AsNa₂SbSe₄ in P1 (temperature: 300) was studied in PET-MAD, anharmonic (SCPH), on a structure that the potential relaxed and DFT didn't, where its anharmonicity σ, without zero-point motion, at 300 K by SCPH in a learned potential equals 0.25.